Computed values

Pt2PdSi (C2/m, monoclinic), spin-orbit: if heavy / the Boltzmann equation for a metal (on r2SCAN's electron-phonon coupling, with PBEsol's spin-orbit correction) / electron-phonon resistivity ρe-ph at room temperature 32.36 μΩ cm / r2SCAN electron-phonon resistivity at room temperature in the lowest-resistivity direction, including any SOC correction 25.76 μΩ cm / resistivity along the most resistive direction divided by that along the least resistive (r²SCAN, any spin-orbit correction included) 1.54 / electron MFP at room temperature (r²SCAN, incl. SOC correction if any) 15.3 nm / τ_Drude (300 K, r2SCAN, SOC-corrected where applicable) 33.6 fs / electrical resistivity of a square nanowire 8 nm wide at room temperature (r2SCAN, with any SOC correction) 89.2 μΩ cm